| formula | space group | method | local magnetic moment on Nd excluding 4f moments [μB] | local magnetic moment on Tl excluding 4f moments [μB] |
|---|---|---|---|---|
| Nd3Tl | Pm-3m | r²SCAN | 0.28 | -0.04 |